First-principles data

[HISS] HgSnBiP [#24]: cell volume V (Z = 4) = 486.1 Å³